| Crystal | Symmetry | System | measured | Theory | Remark | Result |
|---|---|---|---|---|---|---|
| Hf3Co8In | P3m1 | - | - | r2SCAN meta-GGA | - | total magnetic moment per atom 0.9 Bohr magnetons per atom |
| ordered Ba1.5Ca0.5PN3 | P-3m1, trigonal | - | - | r2SCAN meta-GGA | has imaginary modes | most negative vibrational frequency of the lattice -64 cm-1; max. phonon frequency 1154 cm-1; highest LO phonon frequency at Γ 1147 cm-1 |
| CuHg2AlSe4 | I-4, tetragonal | positive charge carriers (holes) | - | HSE06 + spin-orbit coupling | - | Seebeck coefficient α for a doping density of 1e+18/cm³ at 900 K 509 μV K⁻¹; Seebeck coefficient α for a doping density of 1e+19/cm³ at 900 K 505 μV K⁻¹; Seebeck coefficient α for a doping density of 1e+20/cm³ at 900 K 314 μV K⁻¹; Seebeck coefficient α for a doping density of 1e+21/cm³ at 900 K 150 μV K⁻¹ |
| Hf3Zr2As2 | C2/m, monoclinic | - | - | r2SCAN meta-GGA | - | mean Hf Bader volume 19.6 Å^3; mean Zr Bader volume 17.8 Å^3; mean As Bader volume 23.5 Å^3 |
| gypsum (CaSO4·2H2O) | - | positive charge carriers (holes) | - | r²SCAN + spin-orbit coupling | The holes are so heavy that they may hop rather than move in bands, which the calculation assumes | maximum PF/τ at room temperature 8.9 ×10¹⁰ W/(m K² s); maximum PF/τ at 600 K 9.9 ×10¹⁰ W/(m K² s); maximum PF/τ at 900 K 10 ×10¹⁰ W/(m K² s) |
| Si4Te5Se3 | I-4 | Sb on Te's site | - | the study of a defect (r²SCAN, along one configuration coordinate) | - | room-temperature linewidth of the acceptor emission band 0.29 eV; Huang-Rhys factor of the defect 6.3 |
| RbTlGeOS2 | C2/m, monoclinic | - | - | r²SCAN+rVV10 shifted to the HSE06 gap | - | energy at which direct absorption first reaches 1 per micrometre 3.42 eV; computed absorption onset relative to the band gap 0.12 eV; energy at which direct absorption first reaches 10 per micrometre 3.98 eV; direct optical absorption coefficient α at λ = 589 nm 0.00 per μm; ideal solar cell efficiency for a 0.5 μm thick absorber with direct absorption only 1.5 % |
| Kr | P63/mmc | - | Kr (solid, Fm-3m): electron mass 0.5 m_e (from Wannier series of methyl iodide impurity, impurity absorption spectra) | r²SCAN+rVV10 | - | average electron effective mass 0.44 m_e |
| K2ZrSi3O9 | P63/m | electrons | - | r²SCAN + spin-orbit coupling | - | Seebeck coefficient α for a doping density of 1e+18/cm³ at 600 K -612 μV K⁻¹; Seebeck coefficient α for a doping density of 1e+19/cm³ at 600 K -418 μV K⁻¹; Seebeck coefficient α for a doping density of 1e+20/cm³ at 600 K -250 μV K⁻¹; Seebeck coefficient α for a doping density of 1e+21/cm³ at 600 K -152 μV K⁻¹ |
| ordered ZrIn0.8Al0.2 | P4/mmm, tetragonal | - | - | r2SCAN meta-GGA | - | mean Zr Bader volume 18.3 Å^3; mean In Bader volume 25.4 Å^3; mean Al Bader volume 21.1 Å^3 |
| D03 Ta3W | - | one tantalum and one tungsten atom with their lattice sites swapped, charge: 0 | - | r2SCAN meta-GGA | - | close anti-site pair energy -0.08 eV |
| PbBeGeO4 | P63 | - | - | HSE06 hybrid DFT | - | computed smallest valence-to-conduction band separation at the same k-point 5.20 eV |
| Fe3Pt | P63/mmc | (0001) surface, 10.6 Å film | - | HSE06 hybrid DFT | doubtful: the cells may be in different spin or electronic states, so their differences needn't come from the stated change | total magnetic moment per atom 2.5 Bohr magnetons per atom |
| EuTa2S6 | P-31m, trigonal | - | - | r2SCAN meta-GGA | - | atomic volume 24 Å³ per atom |
| CaLaPdZn | Amm2 | - | - | r2SCAN meta-GGA | - | atomic volume 26 Å³ per atom |
| Pnma BaCu2S2(001) on P-421m BaTe3(101) | - | - | - | r²SCAN+rVV10 with HSE06 band edges | - | VBO (film − the substrate) 0.46 eV; CBO (film − the substrate) 1.11 eV |
| ε-Ag2V4O11 | C2/m | self-trapped hole | - | r2SCAN meta-GGA | - | E_ST 0.36 eV; height of the level above the top of the valence band 0.84 eV; strain energy of the distorted lattice 0.48 eV; activation energy for hopping 0.15 eV |
| C17H15NO4 | P1 | - | - | rVV10 | doubtful: the cell isn't fully relaxed | average electron effective mass 5.26 m_e |
| LiZnAsO4 | R3 | - | - | r²SCAN+rVV10 | - | total magnetic moment per atom 0.0 Bohr magnetons per atom |
| ScV3B8 | P6/mmm, hexagonal | - | - | r2SCAN meta-GGA | - | formation energy -0.8 eV atom⁻¹ |
| Ba2Ca2OSe2F2 | I4/mmm, tetragonal | - | - | r2SCAN meta-GGA | - | average electron effective mass 0.69 m_e |
| Ca2PdAl3 | P63/mmc, hexagonal | (0001) facet, terminated by a half-occupied layer of Pd over Ca | - | r2SCAN meta-GGA | - | mean tensile surface stress (τ_11 + τ_22)/2 0.8 N/m |
| largely disordered PbW on amorphous ZrO2 with 2 O/nm² between them | - | - | - | r2SCAN meta-GGA | a learned potential made the glass; this method failed its lab check | effective work function 4.077 eV |
| ScNi2Pd | P4/mmm, tetragonal | - | - | r²SCAN + spin-orbit coupling | - | magnetic anisotropy energy density -0.095 MJ/m³; total spin magnetisation (μ₀M_spin) 0.12 T |
| Ca3AsN(100) covered by Ag(110) | - | - | - | r²SCAN+rVV10 | - | shortest interfacial contact distance 2.16 Å; interface dipole (ID) 2.45 eV |
| In2HfI2Cl4 | C2/m, monoclinic | - | - | r²SCAN+rVV10 | - | Hf quadrupolar coupling magnitude 1599 MHz; highest-frequency Hf NQR line 343 MHz; iodine electric field gradient (V_zz) 26.7 ×10²¹ V/m²; iodine electric field gradient (EFG) asymmetry parameter 0.83; I quadrupolar coupling magnitude 444 MHz; highest-frequency I NQR line 121 MHz |
| ordered CdGe0.5Si0.5As2 | I-4, tetragonal | Ge-on-Cd antisite, site at 0 0 0, multiplicity 2, Wyckoff letter a | - | r²SCAN+rVV10 with HSE06 band edges | - | no-phonon line energy for electron trapping by the defect in charge state +2 0.53 eV; relaxation energy E_rel (electron capture, initial charge +2) 0.16 eV; ⟨ħω⟩ (e⁻ capture, initial q = +2) 23 meV; Huang–Rhys factor S (lower bound, electron capture, q = +2) 6.8; classical barrier for electron capture by multiphonon emission at a center of charge +2 0.22 eV; E_em (radiative e⁻ capture, initial charge +2) 0.37 eV |
| Ru2HfIn | Fm-3m, cubic | - | - | r2SCAN meta-GGA | - | interband imaginary permittivity ε″ at 0.5 eV 57; interband imaginary permittivity ε″ at 0.75 eV 11; interband imaginary permittivity ε″ at 1 eV 21; interband imaginary permittivity ε″ at 1.25 eV 11; interband imaginary permittivity ε″ at 1.5 eV 13; interband imaginary permittivity ε″ at 2 eV 25 |
| scandium hydroxide | R-3, rhombohedral | - | - | r2SCAN meta-GGA | - | computed band gap 5.7 eV |
| NaY2US6 | R3, rhombohedral | - | - | r²SCAN+rVV10 | - | total magnetic moment per atom 0.1 Bohr magnetons per atom |
| Mo(111) covered by NdB6(111) | - | - | - | r²SCAN+rVV10 | - | W_sep 2.98 J/m²; shortest interfacial contact distance 2.04 Å; contact potential difference (CPD) 0.0480 eV |
| GdIrCl6 | C2, monoclinic | - | - | HSE06 hybrid DFT | - | computed smallest valence-to-conduction band separation at the same k-point 3.66 eV; bandgap calculated with spin–orbit coupling (SOC) 3.44 eV |